crystal	symmetry	theory	unit cell volume (Z = 4) [Å³]
Pb2ZnCl6	C2/c	r²SCAN+rVV10	956.9